Within PET-OMat-S (machine-learned potential), CoNi$_3$Al$_4$ (space group P4/mmm, No. 123) is found to have a unit cell volume (Z = 1) of 95.57 Å³ and a volume per atom of 11.95 Å³. Within r2SCAN, Ti$_{47}$In$_{16}$Sb (space group Cm, No. 8) is found to have a unit cell volume of 2351 Å³ and a number of formula units Z of 2. Ag$_2$SiP$_2$ (space group I$\bar{4}$2d, No. 122) was studied in r2SCAN, where its unit cell volume equals 367.0 Å³ and its number of formula units Z equals 4. Within r²SCAN+U, Cs3Mn4F16 (space group P-1) is found to have a unit cell volume (23 atoms) of 395.4 Å³ and a volume per atom of 17.19 Å³. Within r²SCAN+rVV10, K$_3$AgBr$_4$ (space group R3m, No. 160) is found to have a unit cell volume (hexagonal axes, Z = 3) of 816.2 Å³ and a volume per atom of 34.01 Å³. Pd$_5$Cu$_3$ (space group P6$_3$/mcm, No. 193) was studied in r2SCAN, where its unit cell volume (Z = 2) equals 225.5 Å³. B1 lanthanum nitride was studied in r2SCAN, where its unit cell volume equals 148.9 Å³, its number of atoms in the cell equals 8 and its volume per atom equals 18.61 Å³. rock salt titanium nitride was studied in PBEsol, where its unit cell volume equals 74.83 Å³ and its number of formula units Z equals 4. magnesium oxide (MgO) (space group P4$_2$/mnm, No. 136) was studied in rigid-ion Morse (force field), where its unit cell volume equals 100.9 Å³, its number of atoms in the cell equals 8 and its volume per atom equals 12.61 Å³. Nb$_3$Al$_2$ (space group P4/mbm, No. 127) was studied in r2SCAN, where its unit cell volume equals 171.1 Å³, its number of formula units Z equals 2 and its volume per atom equals 17.11 Å³. Mo$_5$Al$_3$ (space group I4/mcm, No. 140) was studied in r2SCAN, where its unit cell volume (32 atoms) equals 488.1 Å³. Within PBEsol, HfTaSi (space group I4/mmm, No. 139) is found to have a unit cell volume (Z = 4) of 208.9 Å³.